First-principles data

Formula & Symmetry & System & observed & Method & Remark & Result \\
\hline
germanium monosulfide & Cmcm & - & GeS (Pnma): cohesive energy = 715 kJ/mol (heats of formation); GeS (amorphous): density = 3.31 g/cm³ (freshly precipitated powder) & r2SCAN+rVV10 & - & ρ$_{calc}$ 3.63 g/cm3; energy above the lowest-energy combination of other phases 28 meV/atom; cohesive energy (E$_{coh}$) 3.84 eV/atom \\
V3Mo2 & Fmmm & - & - & rev-vdW-DF2 & - & DOS within ~0.4 eV of E$_{F}$ 1.070 states/eV per atom \\
MgCdZn$_{2}$Te$_{4}$ & I$\bar{4}$2m & substitutional Li impurity at the Cd site, at the chemical potential limit most favorable to the defect & - & r2SCAN+rVV10 with HSE06 band edges & further charges may be stable & E$_{f}$(q = 0, E$_{F}$ = E$_{VBM}$) 1.03 eV; E$_{f}$(q = -1, E$_{F}$ = E$_{VBM}$) 1.17 eV \\
Rb$_{2}$KSnF$_{6}$ & R$\bar{3}$m & - & - & DFT (r2SCAN) & - & Sn 5p electron count per atom (filled states) 0.7; occupied Sn 5p band center relative to the valence band maximum -5.60 eV; F 2p electron count per atom (filled states) 5.7; occupied F 2p band center relative to the valence band maximum -4.52 eV \\